Calculated properties

Compound	Space group	Functional	Contribution of {001} to the surface area of the equilibrium crystal shape (ECS) [%]
ThRuAsN	P4/nmm, tetragonal	DFT (r2SCAN)	10